DFT results

formula, space group, method, remark, result
Th2Ni7, R-3m, r2SCAN, -, cell volume V (hexagonal axes) 780.3 Å³; number of atoms in the cell 54
ScAg2, I4/mmm, MACE-MPA-0 (machine-learned potential), -, cell volume V (Z = 2) 115.1 Å³; volume per atom 19.19 Å³
Pd, Fm-3m, LDA, -, unit cell volume 56.61 Å³; number of atoms in the cell 4
Li2IrIn, F-43m, r2SCAN, -, cell volume (16 atoms) 245.6 Å³
Sc3IrO6, R-3, r2SCAN, -, "volume of the unit cell (hexagonal axes, 60 atoms) 710.4 Å³; volume per atom 11.84 Å³"
LiS, P-1, rev-vdW-DF2, -, volume of the unit cell (4 atoms) 70.48 Å³
Ag3BiSe4, C2/m, r2SCAN+rVV10, -, cell volume 363.4 Å³; number of formula units Z 2; volume per atom 22.71 Å³
Rb3KVCl6, R-3c, r2SCAN+U+rVV10, -, unit cell volume (hexagonal axes) 1929 Å³; number of formula units Z 6
LiU6Be2, P6/mmm, r2SCAN, -, volume of the unit cell (9 atoms) 143.5 Å³
YRuSiF, P4/nmm, PBE, -, cell volume (8 atoms) 129.8 Å³
LaRh3B, Pm-3m, r2SCAN, -, unit-cell volume (5 atoms) 77.20 Å³
Na2Ca2OsO6, C2/m, r2SCAN, -, volume of the conventional unit cell (Z = 2) 308.4 Å³
TiAl3-type VPt3, -, LDA, -, unit cell volume 112.9 Å³; number of atoms in the cell 8
LaMnBiO6, P312, r2SCAN, not the ground state, volume of the conventional unit cell 124.8 Å³; number of atoms in the cell 9; volume per atom 13.87 Å³
RuTaO4, I41md, r2SCAN, -, cell volume V (24 atoms) 269.0 Å³
alpha-PbF2, Pnma, HSE06, -, unit-cell volume 199.4 Å³; number of formula units Z 4